Computed values

Task: estimate the PET-OMat-S (machine-learned potential) result for the magnesium beryllium zinc sulfide MgBeZn4S6 (Cm, monoclinic).
Answer: unit-cell volume (Z = 2) 470.6 Å³ and volume per atom 19.61 Å³

Task: estimate the r²SCAN+rVV10 result for the calcium silver neptunium chloride CaAg2NpCl8 (P2/m, monoclinic).
Answer: conventional cell volume 317.5 Å³, number of formula units Z 1 and volume per atom 26.46 Å³

Task: estimate the LDA result for body-centered cubic gold.
Answer: unit-cell volume 33.21 Å³ and number of atoms in the cell 2

Task: estimate the MACE-MPA-0 (machine-learned potential) result for TiTaN2 (P-6m2).
Answer: cell volume 39.86 Å³ and number of formula units Z 1

Task: estimate the PBE result for cubic perovskite CsHgCl3.
Answer: cell volume (Z = 1) 157.5 Å³

Task: estimate the r²SCAN result for Sc2ZnTiO6 (R-3).
Answer: unit cell volume (hexagonal axes, 30 atoms) 336.8 Å³

Q: What does r²SCAN+rVV10 give for Sr5V3O12F (P63/m)?
A: The conventional cell volume (Z = 2) is 635.0 Å³ and the volume per atom is 15.12 Å³.

Task: estimate the PBEsol result for Zn4HgSeTe4 (I4mm, tetragonal).
Answer: conventional cell volume 487.6 Å³ and number of formula units Z 2

Task: estimate the LDA result for the sodium silver lithium antimonide NaAgLiSb (P63mc, hexagonal).
Answer: unit cell volume (Z = 2) 162.8 Å³

Task: estimate the HSE06 result for SnSeS (P4/mbm, tetragonal).
Answer: volume of the unit cell 289.4 Å³ and number of formula units Z 4

Task: estimate the SevenNet-l3i5 (machine-learned potential) result for Ca3AgSn2 intermetallic (P4/mmm, tetragonal).
Answer: unit cell volume (6 atoms) 166.2 Å³

Q: What does rVV10 give for LiInI4O12 (P-1, triclinic)?
A: The unit cell volume is 274.8 Å³ and the number of formula units Z is 1.